Computed values

1. Ti3RuGa2Ge3 (Pnma): DFT-r2SCAN calculated bandgap 0.0 eV
2. cubic Ba2CeFeO6 (Fm-3m): r2SCAN+U net magnetic moment μ 0.4 μB/atom
3. monoclinic LiCu3Ru2O6 (C2/m): DFT-r2SCAN largest on-site spin moment (sphere-integrated) 1.13 μ_B
4. Ti3NbGa2N2 (P3m1): HISS atomic volume 13 Å³ per atom
5. monoclinic barium diselenide (C2/c): r2SCAN+rVV10 percent a-axis strain at 1% volumetric strain 0.25, percent change in lattice parameter b per 1% change in volume 0.47, Δc/c_0 in percent at a ΔV/V_0 of 1% 0.39
6. B1 LiF(100)/tetragonal Bi2O2Se(112) stack: r2SCAN+rVV10 ideal work of separation (W_sep) 0.307 J/m^2, shortest interatomic distance across the interface 2.66 Å, interfacial dipole energy -0.419 eV
7. CrMn2Pt (P4/mmm): DFT-r2SCAN density of states at the Fermi level with spin-orbit coupling 0.33 per eV per atom, atomisation energy per atom including spin-orbit effects 4.24 eV/atom
8. tetragonal ScCu5Ga2 (P4/mmm): DFT-r2SCAN R(450 nm) 47 %, R(550 nm) 50 %, R(633 nm) 57 %, R(650 nm) 60 %
9. V4FeNi15 (P4/mmm): DFT-r2SCAN net magnetic moment μ 0.4 μB/atom
10. 1T-hafnium ditelluride (P-3m1), point defect Al_{Hf}, 1 of 9 replaced: r2SCAN+rVV10 ΔE_sub 2.2 eV
11. AlSe (R-3m), on the lattice of AlTe: PET-OMAD-S+D3(BJ) (machine-learned potential) lowest ω_opt(Γ) (< 0 if imaginary) 57.58 cm^-1
12. tetragonal HfCu4ZnAl2 (P4/mmm): DFT-r2SCAN atomic volume 14 Å³ per atom
13. orthorhombic CrCu3Te2Se2 (Cmm2): DFT-HSE06 net magnetic moment μ 0.1 μB/atom
14. DyCrO4 (I4122): r2SCAN+U Pugh's ratio B/G 2.76, longitudinal acoustic velocity 6.02 km/s, transverse wave speed c_T 2.97 km/s, mean sound speed 3.34 km/s, θ_D 421 K, minimum lattice contribution to the thermal conductivity 1.2 W/(m·K)
15. Mg6ZrO8 (Fm-3m): DFT-r2SCAN root-mean-square displacement of Mg along one axis at 298 K 0.075 Å, root-mean-square displacement of Zr along one axis at 298 K 0.056 Å, root-mean-square displacement of O along one axis at 298 K 0.069 Å
16. C15 YFe2: revTPSS local spin moment on Y 0.30 μ_B, local spin moment on Fe 1.98 μ_B; vs measured: ordered moment 1.77 μB (MgCu2 type, for Fe)
17. β-Al0.5In0.25Ga1.25O3/β-Ga1.5Al0.5O3 heterojunction grown on β-Ga1.5Al0.5O3(−201): a dielectric-dependent hybrid with spin–orbit coupling ΔE_c (β-Ga1.5Al0.5O3 relative to β-Al0.5In0.25Ga1.25O3) 0.079 eV, calculated band gap E_g of β-Al0.5In0.25Ga1.25O3 5.242 eV, calculated band gap E_g of β-Ga1.5Al0.5O3 5.554 eV
18. YNiIn2 (Cmcm), (130) surface, no spin: DFT-r2SCAN surface energy 1.1 J/m^2
19. Hf2TaWC4 (I4/mmm): DFT-r2SCAN atomic volume 11 Å³ per atom
20. hexagonal SrZrNi2As2 (P63/mmc): DFT-r2SCAN L* 70, CIELAB red-green coordinate a* -2, b* 6, CIE 1976 a,b chroma 6
21. MnGe5Cl12 (C2/m): r2SCAN+U+rVV10 formation enthalpy -0.9 eV/atom
22. tetragonal V5W4Rh (P4/mmm): DFT-r2SCAN absorptive part of the interband relative permittivity at 0.5 eV 132, absorptive part of the interband relative permittivity at 0.75 eV 81, absorptive part of the interband relative permittivity at 1 eV 61, absorptive part of the interband relative permittivity at 1.25 eV 46, absorptive part of the interband relative permittivity at 1.5 eV 36, absorptive part of the interband relative permittivity at 2 eV 23
23. orthorhombic La4SbAs2S (Imma): r2SCAN+rVV10 principal component of the electric field gradient at the antimony site 1.23 ×10²¹ V/m², asymmetry parameter of the electric field gradient at Sb 0.79, magnitude of e²qQ/h at the Sb site 16.2 MHz, highest-frequency Sb NQR line 4.43 MHz, principal component of the electric field gradient at the sulfur site 0.81 ×10²¹ V/m², asymmetry parameter of the electric field gradient at S 0.63
24. trigonal Tl2GeAs2S6 (P-3): DFT-r2SCAN r2SCAN band gap before spin-orbit correction 0.88 eV
25. trigonal CsLiPuBr6 (P-31c): r2SCAN+rVV10 saturation magnetization 0.13 T
26. monoclinic LaMoO4 (C2/c): r2SCAN+U average Bader volume of La 17.7 Å^3, average Bader volume of Mo 10.3 Å^3, average Bader volume of O 13.6 Å^3
27. Pd6CuSn2 (P42/mnm): DFT-r2SCAN D(E_F) 0.39 per eV per atom
28. orthorhombic BaRhIn4 (Pmma): DFT-r2SCAN real part of the dielectric constant at a wavelength of 633 nm -5.0, imaginary part of the dielectric constant at a wavelength of 633 nm 25
29. monoclinic Mg3In4Sn2 (C2/c): DFT-r2SCAN electron occupation of the 5s subshell per indium atom 1.4, E_F-referenced center of mass of the occupied In 5s partial DOS -5.02 eV, electron occupation of the 5p subshell per indium atom 2.3, E_F-referenced center of mass of the occupied In 5p partial DOS -3.33 eV, electron occupation of the 5s subshell per tin atom 1.6, E_F-referenced center of mass of the occupied Sn 5s partial DOS -6.84 eV
30. trigonal Cs2La2Te3S (P3m1): r2SCAN+rVV10 E above hull 21 meV/atom, energy of cohesion 4.42 eV/atom, volumetric mass density 5.01 g/cm3, spin-orbit-corrected formation energy per atom -1.844 eV/atom
31. tetragonal Hf2NiRhCu2Al2 (P-4m2): DFT-r2SCAN mean Bader charge on hafnium atoms 1.57 e, mean Bader charge on nickel atoms -1.55 e, mean Bader charge on rhodium atoms -2.18 e, mean Bader charge on copper atoms -0.92 e, mean Bader charge on aluminum atoms 1.22 e
32. a-Si0.51Ca0.22B0.14Al0.13O1.65: r2SCAN+rVV10 (remark: a learned potential made the glass) specific mass 2.46 g/cm3